Computed values

When orthorhombic Co2 Mn1 Sn3 in #65 is calculated with r2SCAN meta-GGA, the volume is 17.9 Å³ per atom. When cubic Hf1 Ni1 Rh1 Zr1 in #216 is calculated with r2SCAN meta-GGA (remark: metallic, and in good metals electrons carry most of the heat), the bulk over shear modulus is 4.47, the longitudinal sound speed is 4.49 km/s, the transverse sound speed is 1.86 km/s, the mean sound speed is 2.11 km/s, the Debye temperature is 245 K and the minimum lattice thermal conductivity is 0.70 W/(m K). We ran r2SCAN meta-GGA on cubic Co1 Ga1 Mn1 Ru1 in #216 and found that its mean Bader basin volume (Mn) is 10.2 Å³, its mean Bader basin volume (Co) is 12.0 Å³, its mean Bader basin volume (Ru) is 16.9 Å³ and its mean Bader basin volume (Ga) is 11.6 Å³. We ran r2SCAN meta-GGA on BaMgPt2Ga2 in P-3m1 and found that its absorption of a small sphere in water (400 to 700 nm) is 26 μm²/μm³ and its absorption of a small sphere in water (700 to 1350 nm) is 4.1 μm²/μm³. When monoclinic Au1 Ni1 Zn1 in #11 is calculated with r2SCAN meta-GGA, the states at Fermi level with spin-orbit coupling is 0.43 per eV per atom. We ran r²SCAN + SOC on tetragonal Co1 Ga2 Ir2 Mn1 V2 in #115 and found that its magnetic anisotropy constant is -3.28 MJ/m³ and its magnetic anisotropy energy is -0.55 meV per magnetic atom. When triclinic C₁₀H₉CuN₃O₆PV in #2 is calculated with r²SCAN+rVV10 shifted to the HSE06 gap, the onset of direct absorption at 1 per μm is 3.72 eV, the calculated onset above band gap is 0.97 eV, the onset of direct absorption at 10 per μm is 4.50 eV, the direct absorption at 589 nm is 0.00 per μm and the efficiency of an ideal solar cell 0.5 μm thick by direct absorption is 2.0 %. When orthorhombic O1 Rh1 Y3 in #63 is calculated with r2SCAN meta-GGA, the states at the Fermi level per eV per atom of its element (Y 4d) is 0.79, the states at the Fermi level per eV per atom of its element (Rh 4d) is 0.32 and the states at the Fermi level per eV per atom of its element (O 2p) is 0.038. We ran r2SCAN meta-GGA on GaTi3N4 in P-6m2 and found that its formation energy is -1.54 eV per atom. We ran r2SCAN meta-GGA on orthorhombic F4 Rb1 Sb1 in #40 and found that its electronic permittivity by r2SCAN is 2.36. When monoclinic In2 Mn1 S6 Zr2 in #12 is calculated with r2SCAN meta-GGA, the bulk modulus is 38 GPa. We ran r²SCAN+U on triclinic F2 O4 V3 in #2 and found that its formation energy is -2.70 eV per atom. We ran HSE06 + SOC on holes in AsP3 in Cm and found that its Seebeck coefficient at 300 K (doping 1e+18 per cm³) is 510 μV/K, its Seebeck coefficient at 300 K (doping 1e+19 per cm³) is 312 μV/K, its Seebeck coefficient at 300 K (doping 1e+20 per cm³) is 128 μV/K and its Seebeck coefficient at 300 K (doping 1e+21 per cm³) is 24 μV/K. When tetragonal Hf1 O20 Ta6 Te1 in #115 is calculated with evGW0 from r²SCAN, the least direct gap by evGW0 is 2.95 eV. When Sc4RhCu2In in R-3m is calculated with r2SCAN meta-GGA, the shear modulus is 39.1 GPa, the Young's modulus is 104 GPa, the Poisson ratio is 0.32, the density is 5.96 g/cm³, the hydrostatic bulk modulus is 98.4 GPa and the universal anisotropy index is 0.47. We ran r2SCAN meta-GGA on orthorhombic Ca2 Ga2 O9 Sn2 in #60 and found that its mean Bader charge (Ca) is 1.62 e, its mean Bader charge (Ga) is 1.93 e, its mean Bader charge (Sn) is 2.55 e and its mean Bader charge (O) is -1.35 e. We ran GGA-PBEsol on orthorhombic Ca2 Co1 Ni1 P4 Pd2 in #21 and found that its density of states within about 0.2 eV of the Fermi level is 0.509 states/eV per atom, its spin polarisation near the Fermi level is -18.19 % and its largest spin moment on one atom is 0.788 μB. When orthorhombic Au1 Te2 Y1 in #38 is calculated with HSE06 + SOC, the undoped Seebeck coefficient (c, 300 K) is 2 μV/K, the undoped Seebeck coefficient (c, 600 K) is 10 μV/K and the undoped Seebeck coefficient (c, 900 K) is 45 μV/K. When a dilute Zr solute in ZrTi15N16 in Im-3m is calculated with r2SCAN meta-GGA, the heat of solution of the dopant is -2.31 eV, the heat of solution of the dopant at saturation is 0.57 eV, the change of volume by one atom of the dopant is 5.8 Å³ and the binding energy of the dopant with a vacancy is 0.10 eV. When monoclinic C₉H₁₇NO₄ in #4 is calculated with r²SCAN+rVV10, the electrons per atom (filled shells, C 2p) is 2.8, the band centre from the valence band top (filled shells, C 2p) is -4.94 eV, the electrons per atom (filled shells, H 1s) is 0.7, the band centre from the valence band top (filled shells, H 1s) is -5.15 eV, the electrons per atom (filled shells, O 2p) is 4.8 and the band centre from the valence band top (filled shells, O 2p) is -3.68 eV. When YAB (YAB) in #155 is calculated with r2SCAN meta-GGA, the vibrational free energy (50 K) is 109 meV/atom, the vibrational free energy (100 K) is 109 meV/atom, the vibrational free energy (200 K) is 104 meV/atom, the vibrational free energy (298 K) is 95 meV/atom, the vibrational free energy (600 K) is 39 meV/atom and the vibrational free energy (1000 K) is -85 meV/atom. When triclinic C₁₁H₂₃FeN₂SSi₂ in #2 is calculated with r²SCAN+rVV10, the volume is 9.7 Å³ per atom. We ran r2SCAN meta-GGA on tetragonal Ce1 Co1 Ge3 in #107 and found that its resistivity times mean free path along worst axis is 33.2 ×10⁻¹⁶ Ω m². When hexagonal Ag1 Gd1 Ge1 in #189 is calculated with r2SCAN meta-GGA, the plasma frequency is 1.06 eV, the rms Fermi velocity is 3.48 ×10⁵ m/s, the resistivity times mean free path is 167 ×10⁻¹⁶ Ω m², the lowest plasma frequency is 0.69 eV, the highest plasma frequency is 1.55 eV and the resistivity times mean free path along best axis is 86.1 ×10⁻¹⁶ Ω m².